DFT results

According to DFT-r2SCAN, Zr₃O₃N₂ (Cmc2₁) (temperature: 300 K) has a cubic anharmonic force as a percentage of the harmonic force at classical thermal displacements of 13, a four-phonon percentage of the total scattering rate of heat-carrying phonons of 7 and a percentage contribution of tunneling to thermal conductivity of 4.